Simulation summary

Task: estimate the r2SCAN+U result for orthorhombic CaGeN₂ (P2₁2₁2₁).
Answer: volume of the conventional unit cell (Z = 4) 208.6 Å³ and volume per atom 13.04 Å³

Task: estimate the HSE06 result for VNb3C2N2 (P3m1).
Answer: volume of the conventional unit cell (8 atoms) 83.54 Å³ and volume per atom 10.44 Å³

Task: estimate the PBE result for trigonal Mn₂MgF₆ (P-3m1) (remark: not the ground state).
Answer: volume of the conventional unit cell (9 atoms) 103.0 Å³

Q: What does PBEsol+D3 give for rhombohedral In₂GaAlN₄ (R3m)?
A: The volume of the conventional unit cell (hexagonal axes, 24 atoms) is 315.5 Å³.